According to r²SCAN, MoCoGe4 in Pmc21 has a unit cell volume of 177.6 Å³ and a number of formula units Z of 2.